We ran r2SCAN on SrLa2SnO6 (R-3) and found that its phonon entropy Sph(50 K) is 22 J/(mol K), its phonon entropy Sph(100 K) is 73 J/(mol K), its phonon entropy Sph(200 K) is 170 J/(mol K), its phonon entropy Sph(298 K) is 246 J/(mol K), its phonon entropy Sph(600 K) is 404 J/(mol K) and its phonon entropy Sph(1000 K) is 527 J/(mol K).
We ran r²SCAN+rVV10 on rhombohedral ZnMnTeSe (R3m, rhombohedral) and found that its heat capacity Cv at 50 K is 38.4 J/(mol K), its heat capacity Cv at 100 K is 70.4 J/(mol K), its heat capacity Cv at 200 K is 90.4 J/(mol K), its heat capacity Cv at 298 K is 95.2 J/(mol K), its heat capacity Cv at 600 K is 98.8 J/(mol K) and its heat capacity Cv at 1000 K is 99.2 J/(mol K).
We ran PBEsol+DMFT on IrPtCo6Si4 (Pm) (+0.5% biaxial strain in the (001) plane) and found that its Sommerfeld coefficient is 51.68 mJ/(mol K²).
We ran r2SCAN on rhombohedral CoNiRhIr (R3m, rhombohedral) and found that its energy above the ground-state hull is 77 meV/atom, its cohesive energy is 5.43 eV atom⁻¹, its density of states at the Fermi level is 0.86 per eV per atom, its bare Sommerfeld coefficient is 8.08 mJ/(mol K²), its density is 13.59 g/cm^3 and its SOC-corrected formation energy is 0.047 eV atom⁻¹.
When La3ZrSb5 (P63/mcm) is calculated with r²SCAN+rVV10, the energy above the ground-state hull is 0.0 meV/atom, the cohesive energy is 4.88 eV atom⁻¹, the density of states at the Fermi level is 0.35 per eV per atom, the bare Sommerfeld coefficient is 7.38 mJ/(mol K²), the density is 7.24 g/cm^3 and the SOC-corrected formation energy is -1.258 eV atom⁻¹.
When trigonal HfTaNbC3 (P-3m1, trigonal) is calculated with PBEsol+DMFT, the Sommerfeld coefficient is 4.146 mJ/(mol K²).
We ran r²SCAN+rVV10 on amorphous As42Ge13Te25Se20 (remark: a learned potential made the glass) and found that its vibrational entropy S_vib at 300 K is 5.06 k_B per atom and its zero-point energy is 25.2 meV/atom.
We ran PBEsol+DMFT on YTi2N3 (I4/mmm) (at 6 GPa) and found that its Sommerfeld coefficient is 6.600 mJ/(mol K²).
When orthorhombic Sc2CoAs (Amm2, orthorhombic) is calculated with PBEsol+DMFT, the Sommerfeld coefficient is 9.052 mJ/(mol K²).
We ran r²SCAN+rVV10 on tetragonal La5HgTe4 (I4/m, tetragonal) and found that its energy above the ground-state hull is 0.0 meV/atom, its cohesive energy is 4.79 eV atom⁻¹, its density of states at the Fermi level is 0.51 per eV per atom, its bare Sommerfeld coefficient is 12.0 mJ/(mol K²), its density is 6.94 g/cm^3 and its SOC-corrected formation energy is -1.615 eV atom⁻¹.
When amorphous Si87O7C6 at 2.470 g/cm³ is calculated with r²SCAN+rVV10 (remark: a learned potential made the glass), the vibrational entropy S_vib at 300 K is 2.29 k_B per atom and the zero-point energy is 67.5 meV/atom.
We ran r2SCAN on TiRuPdAl (P4mm) and found that its energy above the ground-state hull is 77 meV/atom, its cohesive energy is 5.47 eV atom⁻¹, its density of states at the Fermi level is 0.47 per eV per atom, its bare Sommerfeld coefficient is 4.48 mJ/(mol K²) and its density is 8.15 g/cm^3.
We ran r²SCAN, harmonic, at constant volume on rhombohedral Y3Hf2N5 (R-3m, rhombohedral) and found that its harmonic heat capacity at 298 K by r2SCAN is 201 J/(mol K).
We ran r2SCAN on hexagonal Ta4ZnSiC2 (P-6m2, hexagonal) and found that its energy above the ground-state hull is 120 meV/atom, its cohesive energy is 7.14 eV atom⁻¹, its density of states at the Fermi level is 0.34 per eV per atom, its bare Sommerfeld coefficient is 6.40 mJ/(mol K²), its density is 12.47 g/cm^3 and its SOC-corrected formation energy is -0.493 eV atom⁻¹.
When rhombohedral Zr2Zn2C (R-3m, rhombohedral) is calculated with r2SCAN, the energy above the ground-state hull is 185 meV/atom, the cohesive energy is 4.83 eV atom⁻¹, the density of states at the Fermi level is 0.29 per eV per atom, the bare Sommerfeld coefficient is 3.45 mJ/(mol K²) and the density is 6.53 g/cm^3.
When YRh3Ga2 (P6/mmm) is calculated with PBEsol+DMFT, the Sommerfeld coefficient is 7.458 mJ/(mol K²).
We ran r2SCAN on trigonal Sr6NiPt (P-31c, trigonal) and found that its energy above the ground-state hull is 56 meV/atom, its cohesive energy is 2.89 eV atom⁻¹, its density of states at the Fermi level is 0.63 per eV per atom, its bare Sommerfeld coefficient is 11.84 mJ/(mol K²), its density is 3.86 g/cm^3 and its SOC-corrected formation energy is -0.238 eV atom⁻¹.
When monoclinic SrCF (C2/m, monoclinic) is calculated with r2SCAN, the heat capacity Cv at 50 K is 13.8 J/(mol K), the heat capacity Cv at 100 K is 36.9 J/(mol K), the heat capacity Cv at 200 K is 58.2 J/(mol K), the heat capacity Cv at 298 K is 64.5 J/(mol K), the heat capacity Cv at 600 K is 69.9 J/(mol K) and the heat capacity Cv at 1000 K is 72.3 J/(mol K).
As measured, Pt (Fm-3m) has a cohesive energy of 565.4 kJ/mol and a Sommerfeld coefficient of 6.8 mJ/(mol K²) (low-temperature calorimetry). As measured, Pt (cubic, Fm-3m) has a density of 21.5 g/cm³ (298 K). We ran r2SCAN on hexagonal platinum (Pt) (P6_3/mmc, hexagonal) and found that its energy above the ground-state hull is 35 meV/atom, its cohesive energy is 5.65 eV atom⁻¹, its density of states at the Fermi level is 1.73 per eV per atom, its bare Sommerfeld coefficient is 4.08 mJ/(mol K²), its density is 21.12 g/cm^3 and its SOC-corrected formation energy is 0.030 eV atom⁻¹.
When triclinic Ba3Nb2O2(PO4)4 (P-1, triclinic) is calculated with r2SCAN, the phonon entropy Sph(50 K) is 62 J/(mol K), the phonon entropy Sph(100 K) is 178 J/(mol K), the phonon entropy Sph(200 K) is 383 J/(mol K), the phonon entropy Sph(298 K) is 551 J/(mol K), the phonon entropy Sph(600 K) is 921 J/(mol K) and the phonon entropy Sph(1000 K) is 1237 J/(mol K).
When Co2S3 (phase not stated) is measured, the density is 4.8 g/cm³ (cubic crystals). When rhombohedral cobalt(III) sulfide (Co2S3) (R-3, rhombohedral) is calculated with r2SCAN, the energy above the ground-state hull is 55 meV/atom, the cohesive energy is 4.12 eV atom⁻¹, the density of states at the Fermi level is 0.38 per eV per atom, the bare Sommerfeld coefficient is 4.50 mJ/(mol K²) and the density is 4.79 g/cm^3.
When tetragonal Ca2RhPd3Ge4 (P-4m2, tetragonal) is calculated with r2SCAN, the energy above the ground-state hull is 40 meV/atom, the cohesive energy is 4.47 eV atom⁻¹, the density of states at the Fermi level is 0.42 per eV per atom, the bare Sommerfeld coefficient is 10.0 mJ/(mol K²) and the density is 7.16 g/cm^3.
When A-site-ordered perovskite YCu3Fe4O12 is calculated with r²SCAN+U, the phonon entropy Sph(50 K) is 14 J/(mol K), the phonon entropy Sph(100 K) is 74 J/(mol K), the phonon entropy Sph(200 K) is 222 J/(mol K), the phonon entropy Sph(298 K) is 358 J/(mol K), the phonon entropy Sph(600 K) is 656 J/(mol K) and the phonon entropy Sph(1000 K) is 900 J/(mol K).
When BaSrAs2 (P-62m) is calculated with r²SCAN+rVV10, the phonon entropy Sph(50 K) is 26.0 J/(mol K), the phonon entropy Sph(100 K) is 70.8 J/(mol K), the phonon entropy Sph(200 K) is 131.6 J/(mol K), the phonon entropy Sph(298 K) is 169.6 J/(mol K), the phonon entropy Sph(600 K) is 238.4 J/(mol K) and the phonon entropy Sph(1000 K) is 289.2 J/(mol K).